{"formula": "elpasolite Rb2NaYF6", "sg": "Fm-3m", "xc": "PBE", "remark": "doubtful", "hole effective mass m_h* harmonically averaged over directions [m0]": 4.625}
{"formula": "L12 ScPt3", "case": "+4.5% uniaxial strain parallel to [001]", "xc": "LDA", "remark": "without LO-TO splitting", "top zone-centre optical mode [1/cm]": 235}